Computed values

Task: estimate the r2SCAN meta-GGA result for a (11-20) slab of rubidium sodium rhodium chloride (Rb2NaRhCl6) (P-3m1) (10.4 Å film).
Answer: E_vac − E_VBM 6.12 eV

Q: What does r2SCAN meta-GGA give for the (001) surface of Ga3AlP4 (I-42m) (ending in half a plane of Ga over 2 P, from the bulk band edges)?
A: The E_vac − E_VBM is 5.23 eV.

Task: estimate the HSE06 hybrid DFT result for the Tutton salt Cs2Fe(SO4)2·6H2O(10-2) surface (top layer H (out of OH), then O, 2 H, H, O (out of OH) and OH, from the bulk band edges).
Answer: E_vac − E_VBM 4.96 eV

Q: What does HSE06 hybrid DFT give for the (110) surface of MgHf2O5 (Cmcm) (ending in 2 O over O, from the bulk band edges)?
A: The E_vac − E_VBM is 7.75 eV.

Task: estimate the HSE06 hybrid DFT result for the lithium azide(31-1) surface (C2/m) (top layer N, then LiN, from the bulk band edges).
Answer: E_vac − E_VBM 6.63 eV

Q: What does HSE06 hybrid DFT give for the (001) surface of Ba3Si4 (P42/mnm) (ending in half a plane of Ba over Ba, from the bulk band edges)?
A: The E_vac − E_VBM is 2.72 eV.

Q: What does HSE06 hybrid DFT give for a (111) slab of lanthanum zinc oxide (La2ZnO4) (C2/m) (top layer Zn, then O, from the bulk band edges)?
A: The E_vac − E_VBM is 5.87 eV.

Q: What does HSE06 hybrid DFT give for the ordered CdSn0.5Si0.5P2(101) surface (I-4) (top layer half a plane of P, then Cd, from the bulk band edges)?
A: The E_vac − E_VBM is 5.83 eV.

Task: estimate the r2SCAN meta-GGA result for the monoclinic lanthanum orthovanadate(102) surface (top layer 2 O (out of LaVO4), then LaVO2 (out of LaVO4) and LaVO4, from the bulk band edges).
Answer: E_vac − E_VBM 7.70 eV

Task: estimate the DFT-LDA result for the ordered GaP0.2Sb0.8(100) surface (Imm2) (8.5 Å film).
Answer: E_vac − E_VBM 4.90 eV

Q: What does r²SCAN+U give for a (001) slab of cesium sodium manganese fluoride (Cs2NaMnF6) (C2/m) (top layer half a plane of Na, then F, from the bulk band edges)?
A: The E_vac − E_VBM is 3.62 eV.

Q: What does r2SCAN meta-GGA give for a (010) slab of bismuth scandium oxide (BiScO4) (P2/c) (top layer 2 O, then Bi, from the bulk band edges)?
A: The E_vac − E_VBM is 7.49 eV.

Task: estimate the r2SCAN meta-GGA result for the PbCd3Se2Te2(010) surface (Amm2) (10.1 Å film).
Answer: E_vac − E_VBM 5.41 eV

Q: What does r2SCAN meta-GGA give for a (210) slab of lanthanum tin oxide (La2SnO5) (Pnma)?
A: The E_vac − E_VBM is 6.02 eV.

Task: estimate the MS-B86bl result for a sheet of Bi2SbGaTe6 (Pm) (1 layer).
Answer: E_vac − E_VBM 4.94 eV

Q: What does HSE06 hybrid DFT give for a (10-10) slab of lithium palladium gallium fluoride (LiPdGaF6) (P-31c) (top layer half a plane of Pd2F4, then LiGaF4, from the bulk band edges)?
A: The E_vac − E_VBM is 9.05 eV.